Calculated properties

r2SCAN, of the electrons alone, at long wavelengths gives Cl4ORbTa in Pmn21 a n_max − n_min of 0.053 and an optical refractive index of 1.835.

r2SCAN, of the electrons alone, at long wavelengths predicts that K2PdTe2 in Immm has a n_max − n_min of 1.415 and an optical refractive index of 2.607.

r2SCAN, of the electrons alone, at long wavelengths predicts that Al2KNaSe4 in P4/mcc has a n_max − n_min of 0.190 and an optical refractive index of 2.189.

HSE06, of the electrons alone, at long wavelengths predicts that AsBeP in P21 has a n_max − n_min of 0.230 and an optical refractive index of 2.850.

r2SCAN, of the electrons alone, at long wavelengths gives K10Na9Cl19 in C2/m a n_max − n_min of 0.003 and an optical refractive index of 1.532.

Measurements on F6GeRb2 (phase not stated) find a refractive index of 1.3898 (at 589 nm, least principal value). r2SCAN, of the electrons alone, at long wavelengths predicts that F6GeRb2 in P-3m1 has a n_max − n_min of 0.015 and an optical refractive index of 1.451.

r2SCAN, of the electrons alone, at long wavelengths gives AuNaSe in Pmma a n_max − n_min of 0.981.

HSE06, of the electrons alone, at long wavelengths gives AsBMgO4 in Pnma a n_max − n_min of 0.193 and an optical refractive index of 1.707.